DFT results

| crystal | space group | theory | position of the highest-frequency peak in the chlorine NQR spectrum [MHz] |
|---|---|---|---|
| Rb2NaCrCl6 | Fm-3m | r2SCAN+U+rVV10 | 11.7 |